Computed values

Within DFT-r2SCAN, In7AlN8 (space group P3m1) (remark: without LO-TO splitting) is found to have a highest phonon wavenumber at q = 0 (without LO–TO splitting) of 761 cm-1.
Within r²SCAN+rVV10, monoclinic K<sub>2</sub>NaPaBr<sub>8</sub> (space group P2/m) is found to have a volume per atom of 37.4 A^3/atom.
Within r²SCAN+rVV10, IrIn4S2 (space group C2/m) is found to have a resistivity–mean free path product along the worst axis of 197 ×10⁻¹⁶ Ω m².
trigonal NaCu<sub>2</sub>LaP<sub>2</sub> (space group P-3m1) was studied in optB88-vdW, where its electronic density of states near the Fermi level (within about 0.2 eV) equals 0.124 states/eV per atom.